Simulation summary

- Cr0.5Ti0.5B2 in P6/mmm, randomly mixed alloy: r2SCAN E_mix 27.4 meV per atom, interaction parameter of mixing Ω_mix 0.329 eV per shared site, mass density 4.85 g/cm^3, deviation from Vegard's law, (V − V_Vegard)/V_Vegard 0.0 %
- Zr0.952Mo0.048S2 in P-3m1, randomly mixed alloy: r2SCAN+rVV10 E_mix 12.3 meV per atom, interaction parameter of mixing Ω_mix 0.813 eV per shared site, net spin magnetic moment per atom 0.03 Bohr magnetons per atom, mass density 3.80 g/cm^3, deviation from Vegard's law, (V − V_Vegard)/V_Vegard 0.3 %
- Ta2V0.5Ni0.5O6 in P42/mnm, randomly mixed alloy: r2SCAN+U E_mix 0.6 meV per atom, interaction parameter of mixing Ω_mix 0.021 eV per shared site, net spin magnetic moment per atom 0.00 Bohr magnetons per atom, mass density 8.25 g/cm^3, deviation from Vegard's law, (V − V_Vegard)/V_Vegard 0.0 %
- TiC0.5N0.5 in Fm-3m, random alloy: r2SCAN E_mix -36.2 meV per atom, interaction parameter of mixing Ω_mix -0.290 eV per shared site, mass density 5.16 g/cm^3, deviation from Vegard's law, (V − V_Vegard)/V_Vegard -0.1 %
- (Bi0.75Sb0.25)2MgO6 in P42/mnm, randomly mixed alloy: r2SCAN E_mix 5.2 meV per atom, interaction parameter of mixing Ω_mix 0.125 eV per shared site, mass density 7.40 g/cm^3, deviation from Vegard's law, (V − V_Vegard)/V_Vegard 0.0 %
- La0.375Sc0.625VO4 in I41/amd, random alloy: r2SCAN E_mix 35.3 meV per atom, interaction parameter of mixing Ω_mix 0.903 eV per shared site, mass density 4.15 g/cm^3, deviation from Vegard's law, (V − V_Vegard)/V_Vegard 0.4 %
- BaNb0.75Ti0.25O3 in Pm-3m, randomly mixed alloy: r2SCAN E_mix -13.0 meV per atom, interaction parameter of mixing Ω_mix -0.346 eV per shared site, net spin magnetic moment per atom 0.01 Bohr magnetons per atom, mass density 6.55 g/cm^3, deviation from Vegard's law, (V − V_Vegard)/V_Vegard 0.1 %
- Ta0.25Cr0.75 in Im-3m, randomly mixed alloy: r2SCAN E_mix 156.1 meV per atom, interaction parameter of mixing Ω_mix 0.832 eV per shared site, mass density 9.79 g/cm^3, deviation from Vegard's law, (V − V_Vegard)/V_Vegard 1.0 %
- CaCo0.75Mg0.25Si2O6 in C2/c, randomly mixed alloy: r2SCAN+U E_mix -0.1 meV per atom, interaction parameter of mixing Ω_mix -0.004 eV per shared site, mass density 3.63 g/cm^3, deviation from Vegard's law, (V − V_Vegard)/V_Vegard 0.0 %
- La0.5Y0.5ScO3 in Pnma, randomly mixed alloy: r2SCAN E_mix 12.6 meV per atom, interaction parameter of mixing Ω_mix 0.252 eV per shared site, mass density 5.36 g/cm^3, deviation from Vegard's law, (V − V_Vegard)/V_Vegard 0.3 %
- In0.933Y0.067N in P63mc, random alloy: r2SCAN E_mix 13.4 meV per atom, interaction parameter of mixing Ω_mix 0.430 eV per shared site, mass density 6.70 g/cm^3, deviation from Vegard's law, (V − V_Vegard)/V_Vegard 0.2 %
- Sc0.25Mg0.75B2 in P6/mmm, random alloy: r2SCAN E_mix -0.6 meV per atom, interaction parameter of mixing Ω_mix -0.010 eV per shared site, mass density 2.92 g/cm^3, deviation from Vegard's law, (V − V_Vegard)/V_Vegard 0.1 %